Computed values

r2SCAN with HSE06 band edges predicts that the Ta vacancy (VTa) in Sr₂TaN₃ [C2/c] (at the defect's most favorable μ limit) has a ΔE_f(q = +3) with the Fermi energy at the VBM of 0.02 eV, a ΔE_f(q = +2) with the Fermi energy at the VBM of 1.52 eV, a ΔE_f(q = +1) with the Fermi energy at the VBM of 2.19 eV, a ΔE_f(q = 0) with the Fermi energy at the VBM of 3.87 eV, a ΔE_f(q = -1) with the Fermi energy at the VBM of 6.42 eV and a ΔE_f(q = -2) with the Fermi energy at the VBM of 9.18 eV.